Compound  Symmetry  System  measured  Theory  Remark  Result
P63/mmc GaSe(0001) on I41/amd ScVO4(101)  -  -  -  r²SCAN+rVV10 with HSE06 band edges  -  valence band lineup (film measured from the substrate) 1.71 eV; conduction band lineup (film measured from the substrate) -0.634 eV
MnZrSb2  #12  121Sb Mössbauer spectrum  -  r2SCAN meta-GGA  -  mean IS (vs. InSb) 0.23 mm/s
CsAlSe2  Ama2  on the lattice of CsAlTe2  -  HSE06+BSE  -  Eb^exc of the direct-exciton ground state 0.735 eV
ZnMg5S2Te4  #156  -  -  SOGGA  -  average volume per atom 28.4 A^3/atom
SnMg6O8  #225  native oxygen interstitial (O_i)  -  r²SCAN with HSE06 band edges  further charges may be stable; The perfect crystal gains by a distortion that a defect or a carrier set off in another calculation, so it is probably unstable at 0 K, and these numbers are for the undistorted form  ZPL energy for hole capture by the -1 charge state 4.09 eV; relaxation energy E_rel (hole capture, initial charge -1) 2.62 eV; photoluminescence peak energy for radiative recombination of a valence-band hole with the defect in charge state -1 1.46 eV; PL band width W(300 K) for hole capture by the -1 state 0.95 eV
rhombohedral BaNiF6 (10-10) deposited on SiO2 (001) [P41212]  -  -  -  r²SCAN+rVV10  -  minimum interfacial distance 1.65 Å
MnLi4Cl6F  #119  -  -  HSE06 hybrid DFT  -  magnitude of the largest Mn magnetic moment within atomic spheres 3.77 μ_B
Ga3In5P5Sb3  #1  substitutional ruthenium on the gallium site (Ru_Ga) (site 2 of 3), 1 in 6  -  OFR2  doubtful: the moment doesn't fit the electron count, so bands are partly filled on this k-mesh  net spin magnetic moment per cell 0.772 μ_B; largest atomic spin magnetic moment 0.337 μ_B
Ca2In2O5  Pnma  -  -  r²SCAN, Reuss's bound at 300 K  -  Reuss bulk modulus KR at 300 K (r2SCAN) 101.2 GPa
C8H13CdCl2N5O4  #2  substitutional fluorine on the oxygen site (F_O), site 2i at 0.22 0.92 0.41, in equilibrium with the phases into which the crystal would decompose  -  r²SCAN+rVV10 with HSE06 band edges  further charges may be stable  defect formation energy at mid-gap 2.03 eV
BaCo2Ga3  Cmcm  -  -  optB86b-vdW  -  average DOS within approximately ±0.4 eV of the Fermi level 0.762 states/eV per atom
AuMg4Y  #189  -  -  r2SCAN meta-GGA  -  enthalpy of formation -0.36 eV/atom
ordered Sr0.2Ca0.8Au  #123  -  -  r2SCAN meta-GGA  -  interband contribution to ε2 at 0.5 eV 11; interband contribution to ε2 at 0.75 eV 5.1; interband contribution to ε2 at 1 eV 3.6; interband contribution to ε2 at 1.25 eV 3.5; interband contribution to ε2 at 1.5 eV 3.3; interband contribution to ε2 at 2 eV 3.6
AuTa2C  #166  -  -  r2SCAN meta-GGA  -  DOS at EF with SOC 0.48 per eV per atom
Ba7Ga4Sb9  Pmmn  -  density 5.54 g/cm³ (orthorhombic, experimental, not from X-ray cell)  r²SCAN+rVV10  -  shear modulus of elasticity 16.5 GPa; Young's modulus 42.8 GPa; Poisson's ratio (μ) 0.29; crystallographic density Dx 5.54 g/cm^3; bulk modulus of elasticity 33.5 GPa; A^U 1.2
BaSO3  P21/m  -  -  HSE06 hybrid DFT  -  calculated electronic band gap 5.90 eV